[DFT-r2SCAN] TiNbVSi6 (P2): volume of the unit cell (9 atoms) = 123.4 Å³, volume per atom = 13.71 Å³
[PBE+D3(BJ)] monoclinic Bi₂InSbTe₆ (#8): volume of the unit cell = 647.0 Å³, number of atoms in the cell = 20
[DFT-r2SCAN] triclinic Lu₅ScWO₁₂ (#1): conventional cell volume = 238.5 Å³, number of formula units Z = 1, volume per atom = 12.55 Å³
[DFT-PBEsol] orthorhombic Au₅Cl₃Br₂ (#71): volume of the unit cell = 429.4 Å³, number of formula units Z = 2
[DFT-r2SCAN] monoclinic Pb₂SnF₆ (#6): unit-cell volume (Z = 1) = 154.5 Å³
[r2SCAN+rVV10] rhombohedral Pb₃Si₄C₃Ge₄ (#160): conventional cell volume (hexagonal axes) = 801.0 Å³, number of atoms in the cell = 42
[PET-MAD-S 1.6 (machine-learned potential)] trigonal RaGaO₆I (#149): unit cell volume = 138.5 Å³, number of formula units Z = 1
[SevenNet-0+D3(BJ) (machine-learned potential)] orthorhombic Mo₂S₃Te (#44): volume of the unit cell (24 atoms) = 467.1 Å³, volume per atom = 19.46 Å³
[CHGNet 0.3.0+D3(BJ) (machine-learned potential)] MgMoN2 (P63/mmc): cell volume V = 76.70 Å³, number of formula units Z = 2
[DFT-r2SCAN] orthorhombic Y₃PdPt₂InSn₂ (#38): volume of the unit cell (18 atoms) = 388.6 Å³, volume per atom = 21.59 Å³
[DFT-r2SCAN] orthorhombic iron disilicide: unit cell volume = 585.6 Å³, number of formula units Z = 16
[MACE-MPA-0 (machine-learned potential)] U2IrC2 (I4/mmm): unit cell volume (10 atoms) = 150.9 Å³